Computed values

When tetragonal La2FeGaC (space group P4/mmm) (with the lattice vectors of Sc2FeGaC) is calculated with PBEsol+DMFT, the electronic heat capacity coefficient γ is 10.575 mJ/(mol K²).